Calculated properties

Compound; Symmetry; System; Theory; Remark; Result
CuF4Zn; Cmmm; -; r2SCAN meta-GGA; -; splitting between the top valence band and the next same-spin band 0.70 eV
Ce2CoRu3; R-3m; -; r2SCAN meta-GGA; -; "mean Ce Bader volume 18.1 Å³; mean Co Bader volume 12.8 Å³; mean Ru Bader volume 18.0 Å³"
wurtzite AlN; -; La_Al center; DD-RSH-CAM; further charges may be stable; "zero-phonon line for electron capture in charge state +1 5.21 eV; reorganisation energy λ for electron capture by a centre of charge +1 0.85 eV; mean phonon energy ħω for electron capture at q = +1 73 meV; Huang–Rhys factor S (lower bound, electron capture, q = +1) 11.5; classical barrier for electron capture by multiphonon emission at a center of charge +1 5.64 eV; emission peak energy for radiative electron capture in charge state +1 4.37 eV"
Co10HfY; Pmmm; -; r2SCAN meta-GGA; -; mean atomic volume 13 Å3/atom